DFT results

According to DFT (r2SCAN), Ti2Ni2AlBi [I-42d] has a hull distance of 49 meV/atom, an E_coh of 4.55 eV per atom, a calculated density of 7.37 g/cm3 and a formation energy with SOC of -0.432 eV per atom.
According to DFT (r2SCAN), LaCuO3 [Pnma] has a hull distance of 0.0 meV/atom, an E_coh of 5.54 eV per atom and a calculated density of 7.24 g/cm3.
At the DFT (r2SCAN) level, AlO6PaPd [P312, trigonal] shows a hull distance of 1 meV/atom, an E_coh of 6.02 eV per atom, a calculated density of 7.40 g/cm3 and a formation energy with SOC of -2.580 eV per atom.
At the DFT (r2SCAN) level, Lu3Mg2CrS8 [R-3m] shows a hull distance of 38 meV/atom, an E_coh of 5.00 eV per atom and a calculated density of 4.69 g/cm3.
At the DFT (r2SCAN) level, O7Sn2Sr3 [I4/mmm, tetragonal] shows a hull distance of 14 meV/atom, an E_coh of 5.21 eV per atom, a calculated density of 5.96 g/cm3 and a formation energy with SOC of -2.558 eV per atom.
According to DFT (r2SCAN), Ba2(BO3)I [P-3m1] has a hull distance of 0.0 meV/atom, an E_coh of 5.72 eV per atom, a calculated density of 4.78 g/cm3 and a formation energy with SOC of -2.854 eV per atom.
At the DFT (r2SCAN) level, Ca2O4Pb [Pbam, orthorhombic] shows a hull distance of 0.0 meV/atom, an E_coh of 4.98 eV per atom, a calculated density of 6.04 g/cm3 and a formation energy with SOC of -2.329 eV per atom.
At the r2SCAN+U level, NaZnCrF6 [P-31c] shows a hull distance of 3 meV/atom and a calculated density of 3.73 g/cm3.
At the r2SCAN+rVV10 level, Bi3Ca5F [I4/mcm, tetragonal] shows a hull distance of 0.0 meV/atom, an E_coh of 3.80 eV per atom, a calculated density of 5.45 g/cm3 and a formation energy with SOC of -1.597 eV per atom.
According to r2SCAN+U, CrF9Mn2Tl3 [C2/m, monoclinic] has a hull distance of 20 meV/atom, a calculated density of 6.85 g/cm3 and a formation energy with SOC of -2.482 eV per atom.
At the r2SCAN+rVV10 level, AcBi2Cs3O6 [P-3m1, trigonal] shows a hull distance of 0.0 meV/atom, an E_coh of 4.37 eV per atom, a calculated density of 6.52 g/cm3 and a formation energy with SOC of -1.954 eV per atom.
At the r2SCAN+U level, B2Ba2CoO6 [C2/m, monoclinic] shows a hull distance of 0.0 meV/atom and a calculated density of 5.42 g/cm3.